DFT-r2SCAN gives LaNiPdAl intermetallic (space group P6_3mc) an EFG V_zz (Al) of 3.36 ×10²¹ V/m², an EFG asymmetry parameter η at the Al site of 0.00, an absolute value of the nuclear quadrupole coupling constant of aluminum of 11.9 MHz and a maximum aluminum nuclear quadrupole resonance (NQR) frequency of 3.57 MHz.
DFT-r2SCAN gives Sc2CoGa8 intermetallic (space group P4/mmm) an EFG V_zz (Sc) of -0.26 ×10²¹ V/m², an EFG asymmetry parameter η at the Sc site of 0.00, an absolute value of the nuclear quadrupole coupling constant of scandium of 1.40 MHz, a maximum scandium nuclear quadrupole resonance (NQR) frequency of 0.299 MHz, an EFG V_zz (Co) of 0.54 ×10²¹ V/m² and an EFG asymmetry parameter η at the Co site of 0.00.